{"formula": "Rb2La2USe6", "sg": "C2/m", "xc": "r2SCAN+rVV10", "calculated lowest direct bandgap [eV]": 0.97, "calculated energy gap including spin-orbit interaction [eV]": 0.80}
{"formula": "PuClF2", "sg": "#63", "xc": "HSE", "calculated lowest direct bandgap [eV]": 3.46}
{"formula": "NaSn4P3O12", "sg": "#161", "xc": "HSE", "calculated lowest direct bandgap [eV]": 4.85, "calculated energy gap including spin-orbit interaction [eV]": 4.77, "calculated E_g^dir (with SOC) [eV]": 4.78}
{"formula": "PtP2Br8", "sg": "C2/m", "xc": "r2SCAN+rVV10", "calculated lowest direct bandgap [eV]": 1.51, "calculated energy gap including spin-orbit interaction [eV]": 1.37}
{"formula": "GaRaAtO6", "sg": "#149", "xc": "r²SCAN", "calculated lowest direct bandgap [eV]": 1.63, "calculated energy gap including spin-orbit interaction [eV]": 1.50, "calculated E_g^dir (with SOC) [eV]": 1.61}
{"formula": "ordered Rb0.5K0.5NH2", "sg": "#6", "xc": "HSE", "calculated lowest direct bandgap [eV]": 3.52, "calculated energy gap including spin-orbit interaction [eV]": 3.49}
{"formula": "Tl2PbTe2O6", "sg": "#166", "xc": "HSE", "calculated lowest direct bandgap [eV]": 3.03, "calculated energy gap including spin-orbit interaction [eV]": 2.90, "calculated E_g^dir (with SOC) [eV]": 2.90}
{"formula": "cesium rubidium fluoride CsRb2F3", "sg": "#71", "xc": "HSE", "calculated lowest direct bandgap [eV]": 7.31, "calculated energy gap including spin-orbit interaction [eV]": 7.29}
{"formula": "Sr2V3O8", "sg": "C2/m", "xc": "HSE", "calculated lowest direct bandgap [eV]": 2.77}
{"formula": "potassium lithium aluminum oxide K4LiAlO4", "sg": "#61", "xc": "HSE", "calculated lowest direct bandgap [eV]": 4.28}
{"formula": "potassium silver copper selenide KAg2CuSe2", "sg": "#12", "xc": "HSE", "calculated lowest direct bandgap [eV]": 0.75, "calculated energy gap including spin-orbit interaction [eV]": 0.65, "calculated E_g^dir (with SOC) [eV]": 0.72}
{"formula": "ZnSnF4", "sg": "C2/c", "xc": "HSE", "calculated lowest direct bandgap [eV]": 4.49, "calculated energy gap including spin-orbit interaction [eV]": 4.31, "calculated E_g^dir (with SOC) [eV]": 4.47}